DFT results

| Crystal | Space group | Functional | Result | lab value |
|---|---|---|---|---|
| InGa3O6 | Cm | r2SCAN meta-GGA | heat capacity C_v at 50 K 29 J/(mol K); heat capacity C_v at 100 K 79 J/(mol K); heat capacity C_v at 200 K 149 J/(mol K); heat capacity C_v at 298 K 188 J/(mol K); heat capacity C_v at 600 K 230 J/(mol K); heat capacity C_v at 1000 K 242 J/(mol K) | - |
| GaIn2Zn | R3m | r2SCAN meta-GGA | energy above the convex hull 77 meV atom⁻¹; E_coh 2.21 eV atom⁻¹; DOS at the Fermi level 0.36 per eV per atom; unenhanced Sommerfeld coefficient γ 3.40 mJ/(mol K²); theoretical density 6.70 g/cm³ | - |
| L12 Ni3Sn | Pm-3m | r2SCAN, quasi-harmonic to first order, at constant pressure, with the electrons' part, if any | r2SCAN-calculated heat capacity Cp at 300 K 97.2 J/(mol K) | Ni3Sn (P63/mmc): heat capacity = 23.84 cal/(mol K) (300 K) |
| AlMoV3 | P-1 | r2SCAN meta-GGA | energy above the convex hull 100 meV atom⁻¹; E_coh 4.79 eV atom⁻¹; DOS at the Fermi level 0.78 per eV per atom; unenhanced Sommerfeld coefficient γ 9.25 mJ/(mol K²); theoretical density 6.50 g/cm³ | - |